Simulation summary

CaFeGaO4 in Cmcm, orthorhombic was studied in r²SCAN+U (remark: without LO-TO splitting), where its top zone-centre optical mode equals 719 1/cm.